DFT results

- CdZnSeTe (P3m1): PET-OMAD-S (machine-learned potential) cell volume V 112.4 Å³, number of formula units Z 1, volume per atom 28.11 Å³